{"compound": "Lu₂PdAg", "space_group": "P4/mmm, no. 123", "method": "DFT (r2SCAN)", "conventional cell volume [Å³]": 84.15, "number of formula units Z": 1}
{"compound": "RbCuF₃", "space_group": "I4/mcm, no. 140", "method": "r2SCAN+rVV10", "volume of the conventional unit cell (20 atoms) [Å³]": 276.8}
{"compound": "Co₄Ir₅", "space_group": "I4/mmm, no. 139", "method": "DFT (r2SCAN)", "volume of the conventional unit cell [Å³]": 233.5, "number of atoms in the cell": 18, "volume per atom [Å³]": 12.97}
{"compound": "β-V₂N", "method": "DFT (r2SCAN)", "volume of the conventional unit cell [Å³]": 92.98, "number of formula units Z": 3}
{"compound": "Eu₂SI₂", "space_group": "R3̄m, no. 166", "method": "r2SCAN+rVV10", "unit cell volume (hexagonal axes, 15 atoms) [Å³]": 518.4}
{"compound": "Zr₂SSeTe₂", "space_group": "Pm, no. 6", "method": "r2SCAN+D3(BJ)", "cell volume V (6 atoms) [Å³]": 165.6}
{"compound": "RbLiCdF6", "space_group": "P312", "method": "DFT-PBEsol", "volume of the conventional unit cell [Å³]": 152.0, "number of atoms in the cell": 9}
{"compound": "LiZrRuP", "space_group": "F4̄3m, no. 216", "method": "SevenNet-0+D3(BJ) (machine-learned potential)", "unit cell volume (16 atoms) [Å³]": 229.4}